DFT results

Compound & Symmetry & Case & Method & Remark & Result \\
\hline
MoNbV4 & F-43m & - & r2SCAN & - & Drude plasma energy ħω_p averaged over directions 3.289 eV; direction-averaged resistivity scaling figure of merit (ρ0λ) 22.60 10⁻¹⁶ Ω m² \\
V3CN2 & Immm & - & r2SCAN & doubtful & Drude plasma energy ħω_p averaged over directions 5.814 eV; direction-averaged resistivity scaling figure of merit (ρ0λ) 6.110 10⁻¹⁶ Ω m² \\
In2GaTe2Se & P-3m1 & -1.5% biaxial strain in the (11-20) plane & r2SCAN & - & Drude plasma energy ħω_p averaged over directions 5.894 eV; direction-averaged resistivity scaling figure of merit (ρ0λ) 13.46 10⁻¹⁶ Ω m²; energy relative to the unstrained structure 2.914 meV/atom; mean in-plane normal stress in the tension-positive convention -1.228 GPa \\